DFT results

Compound & Symmetry & Method & Result \\
\hline
CuAu-ordered InGaSb$_{2}$ & - & MS2 & cell volume V 125.2 Å³; number of formula units Z 1 \\
half-Heusler ErPtBi & - & r2SCAN & cell volume V 298.0 Å³; number of atoms in the cell 12 \\
Zr$_{2}$AgNiCu$_{2}$In$_{2}$ & No. 115 & PET-OMat-S (machine-learned potential) & cell volume V 137.3 Å³; number of atoms in the cell 8; volume per atom 17.16 Å³ \\
CsCl-type BaTe & - & MS-PBEl & cell volume V 77.62 Å³; number of formula units Z 1 \\